DFT results

ScInSb2S6 (R3m, rhombohedral), biaxially strained by -1.5% in the (0001) plane | PBE0 | computed direct band gap 1.836 eV
amorphous 89.5SiO2–10.5Ta2O5 (mol%) | r²SCAN (remark: a learned potential made the glass) | E_form -2.915 eV per atom
Mn2TaO5 (Cmcm, orthorhombic) | r²SCAN+U | N(EF) 0.31 per eV per atom
NiRe2O8 (C2/m, monoclinic), (110) surface plane, top layer a half-occupied layer of O, then a half-occupied layer of O and Re, from the bulk band edges | r²SCAN+U+rVV10 | surface electron affinity 5.30 eV
MnTaTe5 (Cmcm) | r²SCAN+rVV10 | magnitude of ms(Mn) with SOC 3.56 μB
Mg2FeSbO6 (R3) | r²SCAN+U and HSE06 | largest longitudinal piezoelectric stress constant 0.51 C m⁻² | maximum longitudinal piezoelectric coefficient d33* 2.7 pC/N | highest shear-mode piezoelectric charge coefficient 5.4 pC/N | unsigned hydrostatic piezo coefficient dh 0.7 pC/N | maximum longitudinal piezoelectric voltage coefficient 23.1 mV m/N | max. coupling kt² 0.7 %
CuAlF6 (R-3, rhombohedral) | HSE | computed Eg (direct) 3.85 eV
GdIr2Si2 (I4/mmm, tetragonal), biaxially strained by +1% in the (001) plane | GGA-PBEsol | strain perpendicular to the (001) plane -0.638 %
Sc3ZnO (P63/m) | r²SCAN | principal EFG component Vzz at the Sc site -1.95 ×10²¹ V/m² | Sc quadrupolar asymmetry parameter ηQ 0.35 | abs(CQ) for Sc 10.4 MHz | Sc NQR frequency ν_NQR (highest line) 2.19 MHz | principal EFG component Vzz at the Zn site -0.29 ×10²¹ V/m² | Zn quadrupolar asymmetry parameter ηQ 0.00
MoSe3 (P2, monoclinic) | r²SCAN+rVV10 | volume per atom 26.3 Å3/atom
Sr3Ga2P4 (C2/c, monoclinic) | GGA-PBEsol | directional harmonic mean hole mass ⟨1/mh*⟩⁻¹ 0.308 mₑ
Tl2GeF6 (Fm-3m, cubic) | HSE | computed band gap 6.03 eV